formula	symmetry	case	theory	result
B₃EuO₆	C2/c, #15	Eu-151 Mossbauer data	r2SCAN	isomer shift against EuF3 (Eu) 0.8 mm/s
BaEuMgTe₃	Cmcm, #63	Eu-151 Mossbauer data	r2SCAN+rVV10	isomer shift against EuF3 (Eu) -12.0 mm/s; quadrupole coupling (Eu) 1.81 mm/s; field gradient Vzz (Eu) 1.44 ×10²¹ V/m²; field gradient's asymmetry (Eu) 0.33
CsEuO₈S₂	P3̄, #147	Eu-151 Mossbauer data	r2SCAN	isomer shift against EuF3 (Eu) 0.6 mm/s
EuPt2Si2	P4/nmm	151Eu Mössbauer spectrum	r2SCAN	isomer shift against EuF3 (Eu) -7.9 mm/s; quadrupole coupling (Eu) 6.84 mm/s; field gradient Vzz (Eu) 5.44 ×10²¹ V/m²; field gradient's asymmetry (Eu) 0.05
Bi₂EuMgRb₂	P4̄m2, #115	Eu-151 Mossbauer data	r2SCAN+rVV10	isomer shift against EuF3 (Eu) -9.1 mm/s; quadrupole coupling (Eu) 2.89 mm/s; field gradient Vzz (Eu) 2.30 ×10²¹ V/m²; field gradient's asymmetry (Eu) 0.00
EuC2	I4/mmm	151Eu Mössbauer spectrum	r2SCAN	isomer shift against EuF3 (Eu) -8.3 mm/s; quadrupole coupling (Eu) -15.90 mm/s; field gradient Vzz (Eu) -12.7 ×10²¹ V/m²; field gradient's asymmetry (Eu) 0.00